First-principles data

According to GGA-PBEsol, monoclinic LuInTe2 (No. 8) (remark: doubtful: it relaxed to a cell whose proportions differ from the given one's by over 8%) has a cell volume V (8 atoms) of 249.6 Å³.

At the GGA-PBEsol level, InGa2P2As (Imm2) shows a unit-cell volume of 271.3 Å³ and a number of formula units Z of 2.